Computed values

| Compound | Space group | Case | Method | Remark | Defect formation enthalpy ΔH_f [eV] |
|---|---|---|---|---|---|
| HfNi₄P₂ | P4₂/mnm, no. 136 | neutral P vacancy (V_P), 28-atom cell, from the pure elements | TM | doubtful: it includes the strain energy of another functional's geometry | 3.78 |
| HfSnS₂Te₂ | P3m1, no. 156 | neutral S vacancy (V_S) (next to 3 Hf), 24-atom cell, from the pure elements | r²SCAN+D3(BJ) | - | 4.88 |
| In₄NP₃ | Pmm2, no. 25 | neutral P-on-In antisite (P_In) (next to 1 N), 32-atom cell, from the pure elements | r²SCAN | - | 1.79 |
| CaRu₄Sn₆ | I4̄2m, no. 121 | neutral Ru vacancy (V_Ru), Ru-rich | r²SCAN | - | 0.54 |
| Sn₃Ge₄C | P3m1, no. 156 | neutral Sn vacancy (V_Sn) (site 1 of 3), 32-atom cell, from the pure elements | HSE | doubtful: it includes the strain energy of another functional's geometry | 1.50 |
| V₂FePt₆ | P6̄2m, no. 189 | neutral vanadium-on-Pt antisite (12-fold site), 27-atom cell, from the pure elements | GGA-PBEsol | not the ground state; doubtful | -0.18 |
| CaLaCo₄ | F4̄3m, no. 216 | neutral Ca-on-La antisite (Ca_La), 24-atom cell, from the pure elements | r²SCAN-L | doubtful: it includes the strain energy of another functional's geometry | 0.22 |
| BaSrGa₂Al₂ | P4mm, no. 99 | neutral Ga vacancy (V_Ga) (site 1 of 2), 24-atom cell, from the pure elements | PET-OMat-S (machine-learned potential) | - | 1.74 |
| Ni₂FeSbO₆ | R3, no. 146 | neutral Fe vacancy (V_Fe), Fe-rich | r²SCAN+U | - | 7.62 |
| AgAuSn | F4̄3m, no. 216 | neutral Ag vacancy (V_Ag), 24-atom cell, from the pure elements | r²SCAN+SOC | doubtful: it includes the strain energy of another functional's geometry | 0.53 |
| PtPdAl | Pnma | neutral Pt-on-Pd antisite, 24-atom cell, from the pure elements | HSE | doubtful: it includes the strain energy of another functional's geometry | -0.02 |
| HfWTi3C5 | R3m | neutral Ti-on-W antisite, 40-atom cell, from the pure elements | r²SCAN+SOC | doubtful: it includes the strain energy of another functional's geometry | -2.41 |